Crystal & Space group & Theory & Remark & Result \\
\hline
SrLaFeSnO6 & Pc, No. 7 & r²SCAN+U and HSE06 & signs depend on the cell's orientation & piezoelectric constant e31 -0.05 C/m2; piezoelectric constant e32 0.07 C/m2; piezoelectric constant e33 0.07 C/m2; piezoelectric constant e35 -0.07 C/m2 \\
YWN3 & Ama2, No. 40 & DFT-r2SCAN & signs depend on the cell's orientation & piezoelectric constant e15 -0.74 C/m2; piezoelectric constant e24 0.32 C/m2; piezoelectric constant e31 -0.81 C/m2; piezoelectric constant e32 0.12 C/m2; piezoelectric constant e33 -0.33 C/m2 \\
SrAlSiN3 & P21, No. 4 & DFT-r2SCAN & signs depend on the cell's orientation & piezoelectric constant e14 -0.25 C/m2; piezoelectric constant e16 0.34 C/m2; piezoelectric constant e21 0.30 C/m2; piezoelectric constant e22 0.02 C/m2; piezoelectric constant e23 0.20 C/m2; piezoelectric constant e25 -0.12 C/m2 \\
MgAl2Si6O16 & P1 & DFT-r2SCAN & signs depend on the cell's orientation & piezoelectric constant e21 -0.06 C/m2; piezoelectric constant e22 -0.14 C/m2; piezoelectric constant e23 0.02 C/m2; piezoelectric constant e24 0.03 C/m2; piezoelectric constant e25 0.05 C/m2; piezoelectric constant e26 0.05 C/m2 \\
Sr2MgP2 & Cmc21, No. 36 & r²SCAN+rVV10 and r²SCAN & signs depend on the cell's orientation & piezoelectric constant e15 -0.01 C/m2; piezoelectric constant e24 -0.34 C/m2; piezoelectric constant e31 0.09 C/m2; piezoelectric constant e32 -0.36 C/m2; piezoelectric constant e33 0.39 C/m2 \\
Zn2GeTe4 & I-42m & r²SCAN+rVV10 and r²SCAN & signs depend on the cell's orientation & piezoelectric constant e14 -0.05 C/m2; piezoelectric constant e36 -0.05 C/m2 \\
CuZn2WO6 & P1, No. 1 & r²SCAN and HSE06 & signs depend on the cell's orientation & piezoelectric constant e21 0.39 C/m2; piezoelectric constant e22 1.13 C/m2; piezoelectric constant e23 1.34 C/m2; piezoelectric constant e24 0.96 C/m2; piezoelectric constant e25 -0.20 C/m2; piezoelectric constant e26 -0.22 C/m2 \\
BaS3 & P21212 & r²SCAN+rVV10 and r²SCAN & signs depend on the cell's orientation & piezoelectric constant e14 0.06 C/m2; piezoelectric constant e25 0.05 C/m2; piezoelectric constant e36 0.01 C/m2 \\
CaSc2HfS6 & R3, No. 146 & DFT-r2SCAN & signs depend on the cell's orientation & piezoelectric constant e11 -0.20 C/m2; piezoelectric constant e14 0.07 C/m2; piezoelectric constant e15 -0.13 C/m2; piezoelectric constant e22 -0.05 C/m2; piezoelectric constant e31 -0.07 C/m2; piezoelectric constant e33 0.15 C/m2 \\
Mg4P6N12S & I-43m & DFT-r2SCAN & signs depend on the cell's orientation & piezoelectric constant e14 0.29 C/m2 \\
K2Zn2Si8O19 & C2, No. 5 & DFT-r2SCAN & signs depend on the cell's orientation & piezoelectric constant e34 0.06 C/m2; piezoelectric constant e36 0.04 C/m2 \\
MnIn2HfO6 & R3, No. 146 & r²SCAN+U and HSE06 & signs depend on the cell's orientation & piezoelectric constant e11 -0.18 C/m2; piezoelectric constant e14 0.28 C/m2; piezoelectric constant e15 -0.30 C/m2; piezoelectric constant e22 -0.07 C/m2; piezoelectric constant e31 -0.11 C/m2; piezoelectric constant e33 -0.54 C/m2 \\
La5Y11O24 & P1 & DFT-r2SCAN & signs depend on the cell's orientation & piezoelectric constant e21 -0.03 C/m2; piezoelectric constant e22 -0.06 C/m2; piezoelectric constant e23 -0.10 C/m2; piezoelectric constant e24 0.03 C/m2; piezoelectric constant e25 0.01 C/m2; piezoelectric constant e26 -0.02 C/m2 \\
BaMo2O3(PO4)(P2O7) & Cc, No. 9 & r²SCAN+U and HSE06 & signs depend on the cell's orientation & piezoelectric constant e31 -0.03 C/m2; piezoelectric constant e32 -0.06 C/m2; piezoelectric constant e33 0.00 C/m2; piezoelectric constant e35 0.11 C/m2 \\
TlSbP2Se6 & P21, No. 4 & r²SCAN+rVV10 and r²SCAN & signs depend on the cell's orientation & piezoelectric constant e14 0.12 C/m2; piezoelectric constant e16 -0.18 C/m2; piezoelectric constant e21 -0.24 C/m2; piezoelectric constant e22 -0.40 C/m2; piezoelectric constant e23 -0.17 C/m2; piezoelectric constant e25 0.06 C/m2 \\
Al2Te5 & Cmc21, No. 36 & r²SCAN+rVV10 and r²SCAN & signs depend on the cell's orientation & piezoelectric constant e15 1.00 C/m2; piezoelectric constant e24 0.06 C/m2; piezoelectric constant e31 0.04 C/m2; piezoelectric constant e32 0.00 C/m2; piezoelectric constant e33 0.09 C/m2 \\
KP (potassium monophosphide) & P212121, No. 19 & r²SCAN+rVV10 and r²SCAN & signs depend on the cell's orientation & piezoelectric constant e14 0.08 C/m2; piezoelectric constant e25 0.26 C/m2; piezoelectric constant e36 -0.10 C/m2 \\